DFT results

When Hf₄RhAu (P4/mmm, tetragonal) is calculated with HSE06 hybrid DFT, the cell volume V is 118.0 Å³ and the number of atoms in the cell is 6. We ran r2SCAN+SOC on Hg₃S₂Se (R3m, rhombohedral) and found that its unit cell volume (hexagonal axes, 18 atoms) is 484.1 Å³ and its volume per atom is 26.89 Å³. We ran DFT-LDA on Ti₃Ag₃S₈ (R3̄m, rhombohedral) and found that its unit cell volume (hexagonal axes) is 787.9 Å³, its number of atoms in the cell is 42 and its volume per atom is 18.76 Å³. We ran r2SCAN+D3(BJ) on C₆H₁₂Cl₂HgN₄O₃ (P1̄, triclinic) (remark: doubtful: the cell isn't fully relaxed) and found that its cell volume is 581.2 Å³ and its number of atoms in the cell is 56. We ran DFT (PBEsol) on Ti₄TaCrGe₄ (P3m1, trigonal) and found that its unit cell volume is 176.3 Å³ and its number of atoms in the cell is 10. We ran r2SCAN+D3(BJ) on Rb₂PdS₂ (Immm, orthorhombic) and found that its unit cell volume is 258.3 Å³, its number of formula units Z is 2 and its volume per atom is 25.83 Å³. We ran DFT (PBE) on ZrSi₅C₃Ge₃ (P3m1, trigonal) and found that its unit cell volume (Z = 1) is 199.5 Å³. We ran SevenNet-0+D3(BJ) (machine-learned potential) on CsRbSnBr₂I₄ (Cm, monoclinic) and found that its cell volume V is 720.2 Å³, its number of formula units Z is 2 and its volume per atom is 40.01 Å³. We ran DFT (PBEsol) on cinnabar HgTe and found that its unit cell volume is 178.8 Å³ and its number of formula units Z is 3. We ran r2SCAN meta-GGA on MnRuSn₄ (I422, tetragonal) and found that its volume of the conventional unit cell is 239.6 Å³, its number of atoms in the cell is 12 and its volume per atom is 19.96 Å³. When Pt₅Cu (P6̄m2, hexagonal) is calculated with SevenNet-0 (machine-learned potential), the conventional cell volume (Z = 1) is 90.98 Å³. We ran vdW-DF3-opt1 on Ba₃Ca (P6̄m2, hexagonal) and found that its unit cell volume is 207.1 Å³, its number of formula units Z is 1 and its volume per atom is 51.78 Å³. We ran GFN1-xTB (tight binding) on InGa₃Al₃P₇ (R3m, rhombohedral) and found that its cell volume (hexagonal axes, 42 atoms) is 942.1 Å³. We ran MACE-MPA-0 (machine-learned potential) on antiperovskite La₃InN and found that its cell volume V (Z = 1) is 133.9 Å³. We ran HSE06 hybrid DFT on CuSnBi (R-3m) and found that its cell volume V (hexagonal axes) is 443.2 Å³ and its number of atoms in the cell is 18. When Mg₇Ga₈GeSe₁₂S₈ (P3m1, trigonal) is calculated with HSE06+D3, the volume of the unit cell (Z = 1) is 767.5 Å³. We ran r2SCAN meta-GGA on Ni₃Co₂Te₈ (C2/m, monoclinic) and found that its cell volume is 602.7 Å³ and its number of atoms in the cell is 26. When Al₆P₃As₂Sb (Pmm2, orthorhombic) is calculated with HSEsol, the unit cell volume is 267.2 Å³, the number of formula units Z is 1 and the volume per atom is 22.27 Å³. We ran DFT (PBEsol) on ordered CoGe₀.₂₅Si₀.₇₅ (R3, rhombohedral) and found that its unit cell volume (hexagonal axes, 24 atoms) is 261.4 Å³. We ran WC on TlCdI₃ (Cmcm, orthorhombic) and found that its conventional cell volume is 712.3 Å³, its number of atoms in the cell is 20 and its volume per atom is 35.61 Å³. When IrPtSnSiSb (P2₁, monoclinic) is calculated with r2SCAN+rVV10, the unit-cell volume (Z = 16) is 1539 Å³. We ran r2SCAN+D3(BJ) on KrF₂ (Fm3̄m, cubic) and found that its volume of the conventional unit cell is 217.7 Å³ and its number of formula units Z is 4. When Li₂MoTcO₆ (R3, rhombohedral) is calculated with r2SCAN+U, the unit cell volume (hexagonal axes, 30 atoms) is 300.9 Å³. We ran GFN1-xTB (tight binding) on Ga2AlAs3 (Imm2) and found that its unit cell volume is 278.5 Å³, its number of formula units Z is 2 and its volume per atom is 23.21 Å³. We ran r2SCAN+rVV10 on ordered Cd₀.₇₅Zn₀.₂₅S (P4̄3m, cubic) and found that its cell volume V is 187.8 Å³ and its number of atoms in the cell is 8. When Cr₃CoB₂ (Fmm2, orthorhombic) is calculated with r2SCAN meta-GGA, the unit cell volume is 216.5 Å³ and the number of formula units Z is 4. When orthorhombic InS is calculated with MACE-MPA-0+D3(BJ) (machine-learned potential), the unit cell volume (Z = 4) is 187.1 Å³. We ran DFT-LDA on O3-NaCoO2 (R-3m) and found that its unit-cell volume (hexagonal axes) is 107.0 Å³ and its number of atoms in the cell is 12. We ran r2SCAN+U on LiMn(AsO4)(CO3) (P21) and found that its unit-cell volume (22 atoms) is 279.6 Å³. We ran r2SCAN meta-GGA on Dy₂NiAs₂ (R3̄m, rhombohedral) and found that its unit cell volume (hexagonal axes) is 612.3 Å³, its number of atoms in the cell is 30 and its volume per atom is 20.41 Å³. We ran rVV10 on In₄Te₃ (R3̄m, rhombohedral) and found that its volume of the unit cell (hexagonal axes, Z = 3) is 679.4 Å³. We ran r2SCAN+D3(BJ) on GeS2 (P42/nmc) and found that its unit cell volume is 133.1 Å³, its number of atoms in the cell is 6 and its volume per atom is 22.18 Å³.